Simulation summary

monoclinic Nb8Ca7O24 (Pm, No. 6) / r2SCAN / density: 4.83 g/cm^3 / cohesive energy of the solid: 6.53 eV atom⁻¹ / electronic DOS g(EF): 0.291 per eV per atom
Sr3BiBr3 (Pm-3m) / r2SCAN+rVV10 / density: 4.44 g/cm^3 / signed distance to the hull of all other phases (positive above): 40 meV atom⁻¹ / cohesive energy of the solid: 3.78 eV atom⁻¹
tetragonal Ce3Si6N11 (P4bm, No. 100) / r2SCAN / density: 4.95 g/cm^3
tetragonal InAu3Ca2Ge4 (P-4m2, No. 115) / r2SCAN / density: 8.47 g/cm^3